First-principles data

crystal, symmetry, case, theory, result
LiBaN, Pnma, temperature: 300, HSE06 hybrid DFT, "largest principal value of the lattice thermal conductivity tensor at 300 K (HSE06, phonon BTE) 4.84 W/m·K; average lattice thermal conductivity without isotope scattering at 300 K from the Boltzmann transport equation using HSE06 2.81 W/m·K; HSE06-BTE ratio of four-phonon to total scattering for heat-conducting modes at T = 300 K 8.0 %; Λ50 at 300 K (phonon BTE, HSE06) 10.1 nm; lattice thermal conductivity along the a axis at 300 K from the Boltzmann transport equation with HSE06 1.85 W/m·K; lattice thermal conductivity κb at 300 K from HSE06 BTE calculations 4.84 W/m·K"
double perovskite SnMgLa₂O₆, -, -, HSE06 hybrid DFT, "largest principal value of the lattice thermal conductivity tensor at 300 K (HSE06, phonon BTE) 4.92 W/m·K"